r2SCAN with spin–orbit coupling predicts that conduction electrons in Ca$_{2}$Nb$_{2}$O$_{7}$ [C2/m] has a highest power factor over relaxation time (300 K) of 14 ×10¹⁰ W/(m K² s), a highest power factor over relaxation time (600 K) of 14 ×10¹⁰ W/(m K² s) and a highest power factor over relaxation time (900 K) of 13 ×10¹⁰ W/(m K² s).
r2SCAN gives Sc2IrCuGa4 [Amm2] a reflectance (450 nm) of 47 %, a reflectance (550 nm) of 51 %, a reflectance (633 nm) of 55 % and a reflectance (650 nm) of 54 %.
PET-OMat-S (machine-learned potential) predicts that Ta substituting for Mo in gamma-MoC [P-6m2] (1 in 18) has a substitution energy of -0.23 eV.
PBEsol predicts that Nb$_{8}$Sn [I4/mmm] has a density of states within about 0.4 eV of the Fermi level of 1.043 states/eV per atom.